Pa2OF8 (C2/m, #12) was studied in r2SCAN, where its density of states effective mass for electrons equals 10 m₀, its effective density of states in the conduction band at 300 K equals 7.9e+20 per cm³, its energy separation between the two lowest conduction bands equals 0.03 eV, its valence-band hole effective mass equals 4.7 m₀, its hole density-of-states effective mass equals 7.5 m₀ and its valence-band effective DOS at 300 K equals 5.1e+20 per cm³.

Within r2SCAN, Ti3Rh2Zn3 (P-62m, #189) is found to have a ρ × λ (worst axis) of 19.6 ×10⁻¹⁶ Ω m².

Within r2SCAN, Cu2O3 (R-3c) is found to have a slope of Eg versus pressure of 2.1 meV/GPa, a calculated V(dE_g/dV) of -0.43 eV, a calculated dE_g^dir/d ln V of -0.20 eV, a logarithmic volume derivative of the magnetic moment of 0.14 and a bulk modulus −V(∂P/∂V) of 209 GPa.

Within r2SCAN+U, Sr2LuWO6 (C2/m) is found to have a heat of formation of -3.16 eV per atom.